HfTaNb4 (space group P2/m, no. 10)
functional: anisotropic Eliashberg theory in PBEsol
superconducting critical temperature T_c (anisotropic Migdal–Eliashberg): 11.7 K

NiAs-type PtSb (space group P63/mmc, no. 194)
functional: anisotropic Eliashberg theory in PBEsol
superconducting critical temperature T_c (anisotropic Migdal–Eliashberg): 1.6 K
observed: superconducting temperature 2.1 K (B8_1)

Sc2IrIn (space group P4/mmm)
functional: anisotropic Eliashberg theory in PBEsol
superconducting critical temperature T_c (anisotropic Migdal–Eliashberg): 0.0 K

BaSrGa2 (space group Amm2, no. 38)
functional: anisotropic Eliashberg theory in PBEsol
superconducting critical temperature T_c (anisotropic Migdal–Eliashberg): 5.9 K

SrAuAl (space group P213, no. 198)
functional: anisotropic Eliashberg theory in PBEsol
superconducting critical temperature T_c (anisotropic Migdal–Eliashberg): 0.0 K

Ba2Al2GeSi (space group P-6m2, no. 187)
functional: anisotropic Eliashberg theory in PBEsol
superconducting critical temperature T_c (anisotropic Migdal–Eliashberg): 7.0 K